Simulation summary

| compound | symmetry | system | theory | remark | result |
|---|---|---|---|---|---|
| intermetallic Zr3Pt4 | R-3 | - | r²SCAN | - | states at the Fermi level 0.49 per eV per atom |
| intermetallic Mg5Au3In | P6_3/mcm | - | r²SCAN | - | elastic constant (C11) 117 GPa; elastic constant (C12) 78.7 GPa; elastic constant (C13) 37.0 GPa; elastic constant (C33) 117 GPa; elastic constant (C44) 9.2 GPa |
| TiV2O6 | P41212 | - | r2SCAN+U | - | density 4.04 g/cm³; energy above competing phases 37 meV/atom |
| rubidium holmium tin bromide (RbHoSnBr6) | P312 | - | r2SCAN+rVV10 shifted to the HSE06 gap | 4f levels left out | onset of direct absorption at 1 per μm 4.24 eV; calculated onset above band gap 0.00 eV; onset of direct absorption at 10 per μm 4.34 eV; direct absorption at 589 nm 0.00 per μm; efficiency of an ideal solar cell 0.5 μm thick by direct absorption 0.0 % |
| C10H11ClO4S | P2_1 | - | r2SCAN+rVV10 | - | mean Bader charge (C) 0.12 e; mean Bader charge (H) 0.09 e; mean Bader charge (O) -1.29 e; mean Bader charge (S) 3.23 e; mean Bader charge (Cl) -0.27 e |
| LaAlTeO6 | P-31c | - | r²SCAN | - | electrons per atom (filled shells, Te 5s) 0.7; band centre from the valence band top (filled shells, Te 5s) -8.64 eV; electrons per atom (filled shells, Te 5p) 1.3; band centre from the valence band top (filled shells, Te 5p) -4.78 eV; electrons per atom (filled shells, O 2p) 5.0; band centre from the valence band top (filled shells, O 2p) -1.90 eV |
| potassium sodium platinum fluoride (KNaPtF6) | P312 | - | r²SCAN | - | electron density of states mass 20 m_e; effective density of conduction states at 300 K 2.3e+21 per cm³; distance to the next conduction band 0.01 eV; hole mass 21 m_e; hole density of states mass 26 m_e; effective density of valence states at 300 K 3.4e+21 per cm³ |
| YNiB2 | Amm2 | on the lattice of YNiC2 | PET-OMat-S (machine-learned potential) | - | lowest optical phonon at the zone centre (negative if imaginary) 156.4 cm⁻¹ |
| α-Pb3V2O8 | C2 | - | r²SCAN | - | powder d 3.32 pm/V; largest d with pump and harmonic polarised alike 5.08 pm/V; Miller ratio 0.052 pm/V |
| Ti4C3N | Pm-3m | - | r²SCAN | - | superconducting gap 0.048 meV; London penetration depth 48 nm; coherence length 2100 nm; Sommerfeld coefficient with phonon enhancement 5.5 mJ/(K² mol of formula units); states of both spins at Fermi level 0.21 per eV per atom; plasma energy 4.8 eV |
| K4B10O15(OH)4 (11-1) | C2/c | outermost layer K, subsurface a half layer of K2H2 and O, from the bulk band edges | HSE06 | - | surface ionization energy 6.65 eV |
| intermetallic Sr2Ag3Zn4Ga | P-4m2 | - | r²SCAN | - | volume 21.4 Å³ per atom |
| potassium thallium copper chloride (KTl2CuCl5) | Ibam | - | HSE06 | - | sizes of the largest moments within atomic spheres (Cu) 0.67 μB |
| Sr2PO3N | Pnma | conduction electrons | r2SCAN + SOC | - | highest power factor over relaxation time (300 K) 2.9 ×10¹⁰ W/(m K² s) |
| WFe2 | P63/mmc | - | r²SCAN | - | site moments (W) 0.11 μB |
| TaNbSe | P4/nmm | - | r2SCAN+rVV10 | - | permittivity at 633 nm (ε1) -1.3; permittivity at 633 nm (ε2) 16 |
| intermetallic MnFe4Ni3 | Pmm2 | - | MACE-MPA-0 (machine-learned potential) | - | lowest optical phonon at the zone centre (negative if imaginary) 90.76 cm⁻¹ |
| Cu2CdSnSSe3 | Cm | +1% uniaxial strain along [010] | PBEsol | - | lowest optical phonon at the zone centre (negative if imaginary) 48.32 cm⁻¹ |
| gallium aluminum oxide (GaAlO3) | Pnma | temperature: 300 | HSE06 | - | lattice thermal conductivity along c at 300 K by the Boltzmann equation in HSE06 15.67 W/(m K) |
| lead tin selenide (Pb5SnSe6) | P-3m1 | +3% biaxial strain in the (11-20) plane, other dimensions held | HSE06 | - | mean distance to the nearest neighbour 3.111 Å; shortest distance from Sn to its first shell of neighbours 3.070 Å; longest distance from Sn to its first shell of neighbours 3.121 Å |
| copper tin oxide (Cu2Sn2O5) | P1 | - | r2SCAN+rVV10 | - | density 6.88 g/cm³; energy above competing phases 57 meV/atom; cohesive energy 4.69 eV/atom; states at Fermi level 0.05 per eV per atom |
| calcium phosphide (Ca3P4) | Fdd2 | - | HSE06 + SOC | - | undoped Seebeck coefficient (900 K) -445 μV/K |
| KO2 | Immm | - | r2SCAN, under hydrostatic pressure | - | bulk modulus under hydrostatic pressure 26.9 GPa |
| Pd3Bi2S2 | C2/m | holes | r2SCAN + SOC | The undoped crystal's own electrons and holes change the coefficient by 10 μV/K or more up to 10²¹ per cm³ at 300 K, up to 10²¹ at 600 K and up to 10²¹ at 900 K, and the second set's often at heavier doping and lower temperature too. Those values, of which some even have their sign reversed, hang on the overlap, and on giving electrons and holes the same relaxation time. r2SCAN can close a real gap. HSE06 gives these bands no gap | Seebeck coefficient at 600 K (doping 1e+18 per cm³) -12 μV/K; Seebeck coefficient at 600 K (doping 1e+19 per cm³) -12 μV/K; Seebeck coefficient at 600 K (doping 1e+20 per cm³) -12 μV/K; Seebeck coefficient at 600 K (doping 1e+21 per cm³) -18 μV/K |